{"formula": "UNi2B2C", "sg": "I4/mmm", "xc": "r2SCAN meta-GGA", "colour CIELAB (L*)": 78, "colour CIELAB (a*)": -1, "colour CIELAB (b*)": 3, "colour CIELAB (C*)": 3}
{"formula": "Fe2Nb2O7", "sg": "No. 12", "xc": "r²SCAN+U", "hole mass (along b) [m_e]": 5.6}
{"formula": "YPdGa5", "sg": "No. 123", "xc": "r2SCAN meta-GGA", "bulk modulus [GPa]": 86}
{"formula": "C2H4O2SeS", "sg": "Pc", "xc": "G0W0 with spin-orbit coupling", "calculated band gap [eV]": 5.94}
{"formula": "KCu2HfBr8", "sg": "No. 2", "xc": "r²SCAN+rVV10 shifted to the HSE06 gap", "calculated onset above band gap [eV]": 0.02, "onset of direct absorption at 10 per μm [eV]": 1.00, "direct absorption at 589 nm [per μm]": 2.2, "efficiency of an ideal solar cell 0.5 μm thick by direct absorption [%]": 27.3}
{"formula": "Mo20FeSi42", "sg": "P2", "xc": "r2SCAN meta-GGA", "shear modulus [GPa]": 160, "Young's modulus [GPa]": 385}
{"formula": "LaBiO2I2", "sg": "P4mm", "xc": "HSE06 hybrid DFT", "calculated band gap [eV]": 2.33}
{"formula": "Li2LaAlH8", "sg": "No. 2", "xc": "r2SCAN meta-GGA", "energy above hull [meV/atom]": 55, "cohesive energy [eV/atom]": 2.83, "density [g/cm³]": 2.69}
{"formula": "Ca6IrAg5(1 0 0) surface", "sg": "No. 65", "case": "7.6 Å film", "xc": "HSEsol", "remark": "doubtful", "work function [eV]": 2.98}
{"formula": "spinel CdFe2O4", "sg": "Fd-3m", "xc": "r²SCAN+U", "field gradient Vzz (Cd) [×10²¹ V/m²]": 0.57, "field gradient's asymmetry (Cd)": 0.15, "field gradient Vzz (Fe) [×10²¹ V/m²]": -3.99, "field gradient's asymmetry (Fe)": 0.10, "field gradient Vzz (O) [×10²¹ V/m²]": 0.77, "field gradient's asymmetry (O)": 0.53}
{"formula": "Zr2Ti4N3S3", "sg": "No. 15", "xc": "r2SCAN meta-GGA", "states at the Fermi level [per eV per atom]": 0.44}
{"formula": "T-YTaO4", "sg": "No. 88", "case": "point defect Mg(Y)", "xc": "HSE06 hybrid DFT", "transition level above valence band (+1/-1) [eV]": 1.10, "transition level below conduction band (+1/-1) [eV]": 4.96}
{"formula": "orthorhombic V2B3(010)/orthorhombic AlGaN2(010) [wurtzite (10-10)] junction", "xc": "r²SCAN+rVV10", "shortest distance across [Å]": 1.99, "interface dipole [eV]": -0.470}
{"formula": "La6RhSe3S2", "sg": "No. 12", "xc": "r²SCAN+rVV10", "colour CIELAB (L*)": 54, "colour CIELAB (a*)": 8, "colour CIELAB (b*)": -12, "colour CIELAB (C*)": 14}
{"formula": "ZnRe2O8", "sg": "P-3m1", "case": "sheet, 2 layers", "xc": "HSE03", "surface electron affinity [eV]": 4.71}
{"formula": "NiRuSn4", "sg": "No. 140", "xc": "r2SCAN meta-GGA", "nearest neighbours (Ru–Sn) [Å]": 2.76, "nearest neighbours (Ni–Ru) [Å]": 2.82}
{"formula": "Ta4VMn5", "sg": "P4/mmm", "xc": "r2SCAN meta-GGA", "net magnetic moment [μB per atom]": 0.16}
{"formula": "pyrite-type ZnO2", "case": "+1% uniaxial strain along [110]", "xc": "HSE06+BSE", "binding energy of the lowest direct exciton [eV]": 1.316, "energy of the lowest bright exciton [eV]": 3.197, "reflectance at 589 nm [%]": 10.31, "refractive index at 589 nm": 1.946}
{"formula": "BaCoRuGe2", "sg": "No. 119", "xc": "r2SCAN meta-GGA", "field gradient Vzz (Ba) [×10²¹ V/m²]": -13.9, "field gradient's asymmetry (Ba)": 0.01, "quadrupole coupling size (Ba) [MHz]": 79.3, "highest NQR line (Ba) [MHz]": 39.7, "field gradient Vzz (Co) [×10²¹ V/m²]": -0.83, "field gradient's asymmetry (Co)": 0.28}
{"formula": "AgMg2InS4", "sg": "No. 121", "case": "point defect Al(Mg), in the growth that favours it most", "xc": "r²SCAN with HSE06 band edges", "remark": "further charges may be stable", "formation energy with Fermi level at valence band top (charge +1) [eV]": -1.26, "formation energy with Fermi level at valence band top (charge -1) [eV]": 4.65}
{"formula": "Ti6FeZn", "sg": "No. 139", "xc": "r2SCAN meta-GGA", "bulk modulus [GPa]": 101}
{"formula": "TiOS", "sg": "No. 11", "xc": "r²SCAN+rVV10", "hole density of states mass [m_e]": 1.2, "effective density of valence states at 300 K [per cm³]": 3.4e+19, "distance to the next valence band [eV]": 0.63}
{"formula": "NiRh4Zn5", "sg": "No. 123", "xc": "r2SCAN meta-GGA", "bulk modulus [GPa]": 191}
{"formula": "AuZn2", "sg": "No. 63", "xc": "r2SCAN meta-GGA", "absorption of a small sphere in water (400 to 700 nm) [μm²/μm³]": 14, "absorption of a small sphere in water (700 to 1350 nm) [μm²/μm³]": 2.9}